Computed values

Formula & Space group & Method & Convex hull distance ΔE$_{hull}$ [meV per atom] & Cohesive energy of the solid [eV per atom] & Density of states at the Fermi level [per eV per atom] & Unrenormalized Sommerfeld coefficient γ$_0$ [mJ/(mol K²)] & ρ [g cm⁻³] \\
\hline
tetragonal Sc$_2$FeZn intermetallic & P4/mmm, #123 & r2SCAN & 97 & 3.72 & 0.92 & 8.68 & 4.95 \\